Formula & Space group & Functional & Result \\
\hline
Rb3Tl3CrCl8 & C2/m & r2SCAN+U+rVV10 & net moment 0.27 μB per atom \\
Bi2IrZr3Hf3 & P-62m & DFT (r2SCAN) & states at Fermi level with spin-orbit coupling 0.59 per eV per atom \\
FePd3Pt4 & I4/mmm & DFT (r2SCAN) & sizes of spin moments (with spin-orbit coupling, Fe) 3.55 μB; sizes of spin moments (with spin-orbit coupling, Pt) 0.37 μB; net spin moment (with spin-orbit coupling) 5.81 μB per formula unit \\
RbTa$_{3}$O$_{6}$(TeO$_{3}$)$_{2}$ & Pbcm, orthorhombic & DFT (r2SCAN) & electron density of states mass 3.5 m_e; effective density of conduction states at 300 K 1.6e+20 per cm³; distance to the next conduction band 0.00 eV; hole mass 5.7 m_e; hole density of states mass 6.2 m_e; effective density of valence states at 300 K 3.8e+20 per cm³ \\